* Ba3Pb3V4O16 (P1): a learned potential, which relaxed it where DFT didn't average atomic volume at the MLIP-relaxed geometry 15.40 Å³/atom, formation energy from geometry optimization with a machine learning interatomic potential alone -2.500 eV atom⁻¹, energy above hull after MLIP-only relaxation 13 meV per atom
* Li2BeThO4 (I-42m): the learned potential PET-MAD, at its own relaxed structure and not DFT's average atomic volume at the MLIP-relaxed geometry 9.86 Å³/atom, formation energy from geometry optimization with a machine learning interatomic potential alone -2.929 eV atom⁻¹, energy above hull after MLIP-only relaxation 126 meV per atom
* rhombohedral ScVN$_2$ (R3m): a learned potential, which relaxed it where DFT didn't average atomic volume at the MLIP-relaxed geometry 9.78 Å³/atom, formation energy from geometry optimization with a machine learning interatomic potential alone -1.493 eV atom⁻¹, energy above hull after MLIP-only relaxation 169 meV per atom
* cubic Cu$_2$VO$_4$ (Fd$\bar{3}$m): a learned potential, which relaxed it where DFT didn't average atomic volume at the MLIP-relaxed geometry 10.24 Å³/atom, formation energy from geometry optimization with a machine learning interatomic potential alone -1.466 eV atom⁻¹, energy above hull after MLIP-only relaxation 61 meV per atom
* NdRu2Al5 (Immm): the learned potential PET-OMat, at its own relaxed structure and not DFT's average atomic volume at the MLIP-relaxed geometry 18.19 Å³/atom, formation energy from geometry optimization with a machine learning interatomic potential alone -0.497 eV atom⁻¹, energy above hull after MLIP-only relaxation 138 meV per atom
* B2H2S3 (P1): a learned potential, which relaxed it where DFT didn't average atomic volume at the MLIP-relaxed geometry 18.14 Å³/atom, formation energy from geometry optimization with a machine learning interatomic potential alone -0.351 eV atom⁻¹, energy above hull after MLIP-only relaxation 77 meV per atom
* orthorhombic CsCaFeTe$_3$ (Cmcm): a learned potential, which relaxed it where DFT didn't average atomic volume at the MLIP-relaxed geometry 36.36 Å³/atom, formation energy from geometry optimization with a machine learning interatomic potential alone -0.981 eV atom⁻¹, energy above hull after MLIP-only relaxation 44 meV per atom